{"compound": "ZrMoN", "space_group": "P-62m", "method": "isotropic Eliashberg theory in r2SCAN", "isotropic Migdal–Eliashberg critical temperature [K]": 7.3}
{"compound": "hexagonal Laves phase MoBe2", "method": "isotropic Eliashberg theory in PBEsol", "isotropic Migdal–Eliashberg critical temperature [K]": 0.3}
{"compound": "ThRuAsO", "space_group": "P4/nmm", "method": "isotropic Eliashberg theory in r2SCAN", "isotropic Migdal–Eliashberg critical temperature [K]": 7.4}